Calculated properties

According to r2SCAN, LaAl₂ (lanthanum dialuminide) (#191) has a unit cell volume of 77.19 Å³ and a number of atoms in the cell of 3.
At the r2SCAN level, MoSe (P63/m) shows a unit cell volume (12 atoms) of 291.0 Å³.
At the r2SCAN level, AgPd₄Pr (#216) shows a unit cell volume of 435.6 Å³ and a number of formula units Z of 4.
At the r2SCAN+rVV10 level, Zr3Mo3Sb4Te10 (R3m) shows a unit cell volume (hexagonal axes) of 1463 Å³ and a number of atoms in the cell of 60.
According to r2SCAN+U+rVV10, Ni₂CaO₅ (#2) has a unit cell volume of 175.7 Å³, a number of atoms in the cell of 16 and a volume per atom of 10.98 Å³.
At the HSE06 level, Ba₃Te₄O₁₁ (#2) shows a unit cell volume (36 atoms) of 686.2 Å³ and a volume per atom of 19.06 Å³.
At the HSE06 level, Sr2Mn2BiSbH2 (P4mm) shows a unit cell volume (8 atoms) of 181.0 Å³.
At the PBEsol level, Sn₂Ta (#140) shows a unit cell volume of 261.6 Å³ and a number of formula units Z of 4.